Within r²SCAN, ordered Ba0.5Ca0.5Ag2 (P6/mmm) (remark: metallic, and in good metals electrons carry most of the heat) is found to have an electronic thermal conductivity by Wiedemann Franz at 300 K of 53 W/(m K), a bulk over shear modulus of 2.50, a longitudinal sound speed of 3.23 km/s, a transverse sound speed of 1.65 km/s, a mean sound speed of 1.85 km/s, a Debye temperature of 185 K and a minimum lattice thermal conductivity of 0.41 W/(m K).

Within r²SCAN, Au1 C2 Sb1 Ti4 (P-6m2) (remark: metallic, and in good metals electrons carry most of the heat) is found to have an electronic thermal conductivity by Wiedemann Franz at 300 K of 21 W/(m K), a bulk over shear modulus of 2.21, a longitudinal sound speed of 5.73 km/s, a transverse sound speed of 3.05 km/s, a mean sound speed of 3.40 km/s, a Debye temperature of 417 K and a minimum lattice thermal conductivity of 1.1 W/(m K).

the terbium iridium boride TbIr3B2 (P6/mmm) was studied in r²SCAN (remark: metallic, and in good metals electrons carry most of the heat), where its electronic thermal conductivity by Wiedemann Franz at 300 K equals 15 W/(m K), its bulk over shear modulus equals 1.97, its longitudinal sound speed equals 5.33 km/s, its transverse sound speed equals 2.93 km/s, its mean sound speed equals 3.27 km/s, its Debye temperature equals 410 K and its minimum lattice thermal conductivity equals 1.1 W/(m K).

Within r²SCAN, the Mg-Ti-Pt-Cu compound MgTiPtCu (F-43m) (remark: metallic, and in good metals electrons carry most of the heat) is found to have an electronic thermal conductivity by Wiedemann Franz at 300 K of 19 W/(m K), a bulk over shear modulus of 2.68, a longitudinal sound speed of 4.85 km/s, a transverse sound speed of 2.42 km/s, a mean sound speed of 2.72 km/s, a Debye temperature of 328 K and a minimum lattice thermal conductivity of 0.89 W/(m K).

the neodymium rhenium carbide Nd2ReC2 (Pnma) was studied in r²SCAN (remark: metallic, and in good metals electrons carry most of the heat), where its electronic thermal conductivity by Wiedemann Franz at 300 K equals 11 W/(m K), its bulk over shear modulus equals 1.83, its longitudinal sound speed equals 4.67 km/s, its transverse sound speed equals 2.63 km/s, its mean sound speed equals 2.92 km/s, its Debye temperature equals 330 K and its minimum lattice thermal conductivity equals 0.79 W/(m K).

the Ca-Zn-Al compound CaZnAl (C2/m) was studied in r²SCAN (remark: metallic, and in good metals electrons carry most of the heat), where its electronic thermal conductivity by Wiedemann Franz at 300 K equals 30 W/(m K), its bulk over shear modulus equals 1.43, its longitudinal sound speed equals 5.48 km/s, its transverse sound speed equals 3.29 km/s, its mean sound speed equals 3.64 km/s, its Debye temperature equals 390 K and its minimum lattice thermal conductivity equals 0.87 W/(m K).

rocksalt HfN (at 300 kelvin) was studied in r²SCAN (remark: metallic, and in good metals electrons carry most of the heat; the lattice part leaves out scattering by electrons, so may be too high), where its electronic thermal conductivity by Wiedemann Franz at 300 K equals 47 W/(m K), its lattice thermal conductivity equals 120 W/(m K), its isotopically pure lattice thermal conductivity equals 150 W/(m K), its lattice thermal conductivity in 100 nm grains equals 33 W/(m K), its lattice thermal diffusivity equals 43 mm²/s, its isochoric heat capacity equals 2.86 MJ/(m³ K) and its heat capacity weighted anharmonic linewidth percent of frequency equals 0.14. When HfN (Fm-3m) is measured, the thermal conductivity is 21.6 W/(m K).

Within r²SCAN, the Ba-Ag compound BaAg2 (P6/mmm) (remark: metallic, and in good metals electrons carry most of the heat) is found to have an electronic thermal conductivity by Wiedemann Franz at 300 K of 52 W/(m K), a bulk over shear modulus of 2.24, a longitudinal sound speed of 2.99 km/s, a transverse sound speed of 1.58 km/s, a mean sound speed of 1.76 km/s, a Debye temperature of 170 K and a minimum lattice thermal conductivity of 0.36 W/(m K).

Within r²SCAN, Ag2Al7 (P-31m) (remark: metallic, and in good metals electrons carry most of the heat) is found to have an electronic thermal conductivity by Wiedemann Franz at 300 K of 110 W/(m K), a bulk over shear modulus of 2.54, a longitudinal sound speed of 5.65 km/s, a transverse sound speed of 2.87 km/s, a mean sound speed of 3.22 km/s, a Debye temperature of 378 K and a minimum lattice thermal conductivity of 0.99 W/(m K).